PET-OMAD-S (machine-learned potential) predicts that Y2VPO8 in I-4m2 has a unit-cell volume (24 atoms) of 300.9 Å³.
SevenNet-0+D3(BJ) (machine-learned potential) gives SiGe3O8 in P2 a unit-cell volume of 107.1 Å³, a number of atoms in the cell of 12 and a volume per atom of 8.923 Å³.